{"formula": "Au1 Mg3 Pd4", "sg": "No. 47", "xc": "r²SCAN", "mean Bader basin volume (Mg) [Å³]": 5.6, "mean Bader basin volume (Pd) [Å³]": 22.4, "mean Bader basin volume (Au) [Å³]": 20.1}
{"formula": "Ga2 Pt4 Zn5", "sg": "No. 10", "xc": "r²SCAN", "states at the Fermi level [per eV per atom]": 0.25}